| Crystal | Space group | Method | Remark | Result |
|---|---|---|---|---|
| rhombohedral AlAg2Co | R-3m | PBEsol | another spin order may be lower | magnetic moment per formula unit 1.72 μB |
| orthorhombic PtPd3 | Cmmm | r2SCAN | - | total spin moment 1.6 μB per formula unit |